Computed values

Crystal & Symmetry & Functional & Result \\
\hline
CeAuSn & P63mc & r²SCAN & in-plane (ab) hole effective mass 0.19 m_e; effective mass of holes in the c direction 0.92 m_e \\
KP$_{4}$N$_{7}$ & Pmn2$_{1}$ & r²SCAN & effective mass of holes in the c direction 2.1 m_e; effective hole mass parallel to a 4.6 m_e; hole mass along the b-axis 13 m_e \\